trigonal BaLi2S2 (P-3m1) | r2SCAN+D3(BJ) | unit cell volume (5 atoms) 112.6 Å³
rock salt CdS (Fm-3m) | PET-OMAD-S (machine-learned potential) | unit cell volume (8 atoms) 157.8 Å³
tetragonal NH4At2 (P42/nmc) | r2SCAN+rVV10 | unit cell volume (14 atoms) 301.7 Å³
rhombohedral PbSrSbBr (R3m) | DFT (LDA) | unit cell volume (hexagonal axes) 397.3 Å³ | number of atoms in the cell 12
trigonal CaBe2As2 (P-3m1) | r2SCANh | unit cell volume (5 atoms) 88.15 Å³
ilmenite-type MnSnO3 | DFT-PBE | unit cell volume (hexagonal axes) 372.7 Å³ | number of atoms in the cell 30
La4Si2AsO8Cl (P21/m) | r2SCAN+rVV10 | unit cell volume 511.0 Å³ | number of formula units Z 2
rhombohedral AgCd(NO2)3 (R3) | DFT (r2SCAN) | unit cell volume (hexagonal axes) 498.0 Å³ | number of formula units Z 3